crystal & space group & functional & min[E_CB2(k) − E_CB1(k)] for k near the CBM (HSE06, up to 5 eV) [eV] \\
\hline
forsterite (magnesium orthosilicate) & Pnma & DFT-HSE06 & 1.61 \\